- CuSn2Te3 (Immm): PBEsol unit cell volume (Z = 2) 317.8 Å³
- tetragonal NaBiCrMoO8 (I-4, #82): r2SCAN unit cell volume 309.6 Å³, number of atoms in the cell 24
- monoclinic ScNbO4 (C2, #5): r2SCAN conventional cell volume (Z = 2) 158.2 Å³, volume per atom 13.18 Å³
- triclinic Ir4SbAs3Te4 (P1, #1): HSE06 unit cell volume (12 atoms) 242.1 Å³
- monoclinic PbCd5S3Se3 (Cm, #8): PET-MAD-S 1.6+D3(BJ) (machine-learned potential) unit cell volume 666.7 Å³, number of atoms in the cell 24
- tetragonal Fe6RhSi (P4/mmm, #123): r2SCAN unit cell volume (Z = 1) 96.64 Å³
- cubic ScIrNiIn (F-43m, #216): BLYP cell volume V 272.3 Å³, number of formula units Z 4
- trigonal ScHfTaO6 (P-31c, #163): HSE06 cell volume V (18 atoms) 216.9 Å³
- scheelite-type ScVO4 (I41/a, #88): r2SCAN+D3(BJ) volume of the unit cell 247.4 Å³, number of atoms in the cell 24, volume per atom 10.31 Å³
- tetragonal LaRuIrB2 (I-4m2, #119): SG4 unit-cell volume 152.6 Å³, number of formula units Z 2
- tetragonal Y3CuZn2 (P4/mmm, #123): r2SCAN+D3(BJ) unit cell volume 129.3 Å³, number of formula units Z 1
- LiScBi2O6 (R3): r2SCAN cell volume (hexagonal axes, Z = 3) 413.3 Å³, volume per atom 13.78 Å³